First-principles data

When tetragonal Sr3Ga2S6 (strontium gallium sulfide) in I4/mmm, #139 is calculated with HISS, the cell volume (22 atoms) is 518.5 Å³ and the volume per atom is 23.57 Å³. When tetragonal CsNaCdSnS4 in I-4, #82 is calculated with revPBE0+SOC, the cell volume (16 atoms) is 483.9 Å³ and the volume per atom is 30.24 Å³. When BaAu3Si in I4mm is calculated with AM05, the volume of the unit cell is 219.6 Å³, the number of atoms in the cell is 10 and the volume per atom is 21.96 Å³. We ran HSE06 on monoclinic CuGaSTe in Cc, #9 and found that its conventional cell volume is 367.2 Å³, its number of formula units Z is 4 and its volume per atom is 22.95 Å³. When WMo3S4Se4 in Pm is calculated with GFN1-xTB (tight binding) (remark: doubtful: it relaxed to a cell whose proportions differ from the given one's by over 8%), the unit cell volume is 222.9 Å³, the number of formula units Z is 1 and the volume per atom is 18.57 Å³. When GdIn6GaSe20 in P1 is calculated with r2SCAN+rVV10, the volume of the unit cell is 791.3 Å³, the number of atoms in the cell is 28 and the volume per atom is 28.26 Å³. We ran rev-vdW-DF2 on Li2MgHgF6 in R3 and found that its unit cell volume (hexagonal axes) is 346.9 Å³ and its number of atoms in the cell is 30. We ran MACE-MPA-0 (machine-learned potential) on monoclinic Bi2S3O10 in C2/c, #15 and found that its conventional cell volume (Z = 4) is 893.5 Å³ and its volume per atom is 14.89 Å³. When Cs2Mg4SiSb2 in I4/mmm is calculated with r²SCAN, the volume of the unit cell is 558.4 Å³ and the number of atoms in the cell is 18. We ran SevenNet-0 (machine-learned potential) on Fe2NiPt in P4/mmm and found that its unit cell volume is 50.70 Å³ and its number of formula units Z is 1. When hexagonal ZnInF3 (zinc indium fluoride) in P63/mmc, #194 is calculated with r²SCAN, the cell volume (30 atoms) is 433.5 Å³. When triclinic H2GaBr5 in P1, #1 is calculated with rVV10, the volume of the unit cell is 212.9 Å³, the number of formula units Z is 1 and the volume per atom is 26.62 Å³. We ran PBEsol on hexagonal intermetallic PdCd3 in P63/mmc, #194 and found that its cell volume (8 atoms) is 154.5 Å³ and its volume per atom is 19.31 Å³. When hexagonal TaNb5N6 (tantalum niobium nitride) in P-6, #174 is calculated with r²SCAN, the unit cell volume (Z = 1) is 137.3 Å³. We ran PBEsol on Li2MgZrO4 in I-4m2 and found that its unit cell volume is 157.7 Å³ and its number of formula units Z is 2. When triclinic In2AlGaSe4 (indium aluminum gallium selenide) in P1, #1 is calculated with HSE06, the unit cell volume (8 atoms) is 229.4 Å³ and the volume per atom is 28.67 Å³. When monoclinic TlCu2F4 (thallium copper fluoride) in C2/c, #15 is calculated with r2SCAN+U, the cell volume is 414.4 Å³ and the number of formula units Z is 4. When monoclinic Si5Ge6C in Pm, #6 is calculated with r2SCAN+SOC, the unit-cell volume is 235.7 Å³ and the number of formula units Z is 1. When cubic Ba7Zn6Hf4O21 (barium zinc hafnium oxide) in F-43m, #216 is calculated with r²SCAN, the unit cell volume is 2280 Å³ and the number of formula units Z is 4. When monoclinic Ga4TeSe2S in Cm, #8 is calculated with r2SCAN+D3(BJ), the cell volume V is 405.3 Å³ and the number of atoms in the cell is 16. We ran GFN1-xTB (tight binding) on orthorhombic Ti3MoC2N2 in Cmmm, #65 and found that its unit cell volume (Z = 2) is 152.7 Å³. When tetragonal Ba3In2O6 (barium indium oxide) in I4/mmm, #139 is calculated with r²SCAN, the unit-cell volume (22 atoms) is 382.4 Å³. We ran PBEsol on trigonal AlLaNi2As2 (aluminum lanthanum nickel arsenide) in P-3m1, #164 and found that its unit-cell volume (6 atoms) is 98.33 Å³. When orthorhombic Mg7SiN6 in Ibam, #72 is calculated with r²SCAN, the unit cell volume (56 atoms) is 633.4 Å³. We ran r²SCAN on RhAu2Zn2 in Cmmm and found that its unit cell volume (10 atoms) is 155.1 Å³. We ran PBE on triclinic TaNbP2 (tantalum niobium phosphide) in P1, #1 and found that its volume of the unit cell is 191.4 Å³, its number of formula units Z is 3 and its volume per atom is 15.95 Å³. We ran vdW-DF-cx on VNi3Se4 in P-43m and found that its unit cell volume (Z = 1) is 151.9 Å³. We ran r²SCAN on tetragonal Ta2Co2InSb (tantalum cobalt indium antimonide) in I-42d, #122 and found that its unit cell volume is 413.8 Å³ and its number of atoms in the cell is 24. We ran PBEsol on orthorhombic intermetallic Cr2MoCo5 in Cmmm, #65 and found that its unit cell volume (Z = 2) is 173.9 Å³. When hexagonal Er12Re5C15 (erbium rhenium carbide) in P-62m, #189 is calculated with r²SCAN, the conventional cell volume is 490.6 Å³ and the number of formula units Z is 1. We ran LDA on tetragonal Ga3AlP4 (gallium aluminum phosphide) in P-4m2, #115 and found that its unit cell volume (8 atoms) is 158.3 Å³ and its volume per atom is 19.79 Å³. We ran PBEsol on orthorhombic PtPd3Ni2Si3 (platinum palladium nickel silicide) in Amm2, #38 and found that its unit cell volume (18 atoms) is 233.6 Å³.